r2SCAN gives Sc₅Rh₄Sn in No. 123 a minimum Sc–Rh interatomic distance of 2.77 Å and a first-neighbor distance r(Sn–Sn) of 3.17 Å. r2SCAN predicts that KLiMgSe₂ in No. 119 has a hole effective mass (harmonic mean over directions) of 0.968 m_0. r²SCAN, from the optical spectrum predicts that NaSrCa2Nb4O12 in Pm has a free-carrier plasma energy of 3.96 eV. r²SCAN shifted to the HSE06 gap predicts that K₅AmO₆ in No. 12 has a computed optical absorption onset relative to Eg of 0.05 eV, an energy at which direct absorption first reaches 10 per micrometre of 3.01 eV, a direct absorption coefficient at 589 nm of 0.00 per μm and a limiting efficiency of a 0.5-micrometre-thick solar cell based on the direct absorption spectrum of 6.6 %. r²SCAN+rVV10 predicts that Ta(O2)F5 in Imm2 has an average volume of tantalum atoms by Bader partitioning of 9.2 Å^3, an average volume of oxygen atoms by Bader partitioning of 15.4 Å^3 and an average volume of fluorine atoms by Bader partitioning of 15.7 Å^3. HSE06 gives Rb₆PbCl₈ in No. 148 a computed band gap of 5.47 eV. r²SCAN+rVV10 shifted to the HSE06 gap predicts that K₄Au₆S₅ in No. 190 has a computed optical absorption onset relative to Eg of 0.55 eV, an energy at which direct absorption first reaches 10 per micrometre of 3.36 eV, a direct absorption coefficient at 589 nm of 0.00 per μm and a limiting efficiency of a 0.5-micrometre-thick solar cell based on the direct absorption spectrum of 8.6 %. PBEsol predicts that La2Au6Zn in P-3m1 has a lowest zone-center optical phonon frequency (negative if imaginary) of 45.53 cm^-1.